First-principles data

Crystal  Space group  Method  Result
KTl<sub>2</sub>GaCl<sub>6</sub>  P-3m1, trigonal  r2SCAN+rVV10  electron DOS mass m<sub>de</sub> 0.83 m₀; N<sub>C</sub> (300 K) 1.9e+19 per cm³; energy separation between the two lowest conduction bands 1.29 eV; m<sub>h</sub> 2.1 m₀; DOS effective mass m*<sub>DOS</sub> (holes) 7.1 m₀; valence band effective density of states N<sub>v</sub> at 300 K 4.8e+20 per cm³
Ba<sub>2</sub>PO<sub>3</sub>N  Pnma, orthorhombic  r2SCAN  electron DOS mass m<sub>de</sub> 2.1 m₀; N<sub>C</sub> (300 K) 7.8e+19 per cm³; energy separation between the two lowest conduction bands 0.02 eV; m<sub>h</sub> 1.5 m₀; DOS effective mass m*<sub>DOS</sub> (holes) 3.4 m₀; valence band effective density of states N<sub>v</sub> at 300 K 1.6e+20 per cm³
K<sub>2</sub>Hf(OH)<sub>6</sub>  R-3, rhombohedral  r2SCAN+rVV10  electron DOS mass m<sub>de</sub> 0.47 m₀; N<sub>C</sub> (300 K) 8.2e+18 per cm³; energy separation between the two lowest conduction bands 0.71 eV; m<sub>h</sub> 7.3 m₀; DOS effective mass m*<sub>DOS</sub> (holes) 21 m₀; valence band effective density of states N<sub>v</sub> at 300 K 2.3e+21 per cm³
C<sub>16</sub>H<sub>6</sub>F<sub>10</sub>N<sub>2</sub>  P-1, triclinic  r2SCAN+rVV10  electron DOS mass m<sub>de</sub> 11 m₀; N<sub>C</sub> (300 K) 8.8e+20 per cm³; energy separation between the two lowest conduction bands 1.05 eV; m<sub>h</sub> 2.7 m₀; DOS effective mass m*<sub>DOS</sub> (holes) 2.7 m₀; valence band effective density of states N<sub>v</sub> at 300 K 1.1e+20 per cm³
CaZnCo<sub>2</sub>F<sub>8</sub>  Cmmm, orthorhombic  r2SCAN+U  electron DOS mass m<sub>de</sub> 32 m₀; N<sub>C</sub> (300 K) 4.6e+21 per cm³; energy separation to the next conduction band of the same spin 0.08 eV; DOS effective mass m*<sub>DOS</sub> (holes) 20 m₀; valence band effective density of states N<sub>v</sub> at 300 K 2.3e+21 per cm³; energy separation to the next valence band of the same spin 0.00 eV
Sm<sub>3</sub>Si<sub>2</sub>O<sub>6</sub>Cl<sub>5</sub>  C2/m, monoclinic  r2SCAN  electron DOS mass m<sub>de</sub> 2.9 m₀; N<sub>C</sub> (300 K) 1.2e+20 per cm³; energy separation between the two lowest conduction bands 0.27 eV; m<sub>h</sub> 6.0 m₀; DOS effective mass m*<sub>DOS</sub> (holes) 6.3 m₀; valence band effective density of states N<sub>v</sub> at 300 K 4e+20 per cm³
Na<sub>3</sub>PaSn<sub>2</sub>Te<sub>6</sub>  C2/m, monoclinic  r2SCAN+rVV10  electron DOS mass m<sub>de</sub> 22 m₀; N<sub>C</sub> (300 K) 2.7e+21 per cm³; energy separation between the two lowest conduction bands 0.06 eV; m<sub>h</sub> 0.59 m₀; DOS effective mass m*<sub>DOS</sub> (holes) 1.6 m₀; valence band effective density of states N<sub>v</sub> at 300 K 5.3e+19 per cm³
ScAlCr2O6  R3  r2SCAN+U  electron DOS mass m<sub>de</sub> 4.6 m₀; N<sub>C</sub> (300 K) 2.5e+20 per cm³; energy separation to the next conduction band of the same spin 0.19 eV; energy offset to the CBM of the other spin channel 0.48 eV; m<sub>h</sub> 5.7 m₀; DOS effective mass m*<sub>DOS</sub> (holes) 12 m₀
Cs<sub>2</sub>U<sub>2</sub>W<sub>2</sub>O<sub>13</sub>  P-1, triclinic  r2SCAN  electron DOS mass m<sub>de</sub> 4.1 m₀; N<sub>C</sub> (300 K) 2.1e+20 per cm³; energy separation between the two lowest conduction bands 0.06 eV; m<sub>h</sub> 7.3 m₀; DOS effective mass m*<sub>DOS</sub> (holes) 12 m₀; valence band effective density of states N<sub>v</sub> at 300 K 9.9e+20 per cm³
SrSc<sub>4</sub>Si<sub>5</sub>O<sub>17</sub>  P2<sub>1</sub>/m, monoclinic  r2SCAN  electron DOS mass m<sub>de</sub> 4.6 m₀; N<sub>C</sub> (300 K) 2.5e+20 per cm³; energy separation between the two lowest conduction bands 0.00 eV; m<sub>h</sub> 8.7 m₀; DOS effective mass m*<sub>DOS</sub> (holes) 9.5 m₀; valence band effective density of states N<sub>v</sub> at 300 K 7.3e+20 per cm³
YAlWO<sub>6</sub>  P-31c, trigonal  r2SCAN  electron DOS mass m<sub>de</sub> 1.3 m₀; N<sub>C</sub> (300 K) 3.9e+19 per cm³; energy separation between the two lowest conduction bands 0.08 eV; m<sub>h</sub> 3.0 m₀; DOS effective mass m*<sub>DOS</sub> (holes) 8.7 m₀; valence band effective density of states N<sub>v</sub> at 300 K 6.4e+20 per cm³
UCs₂Se₃  #63  r2SCAN+rVV10  electron DOS mass m<sub>de</sub> 9.8 m₀; N<sub>C</sub> (300 K) 7.7e+20 per cm³; energy separation to the next conduction band of the same spin 0.07 eV; DOS effective mass m*<sub>DOS</sub> (holes) 22 m₀; valence band effective density of states N<sub>v</sub> at 300 K 2.5e+21 per cm³; energy separation to the next valence band of the same spin 0.18 eV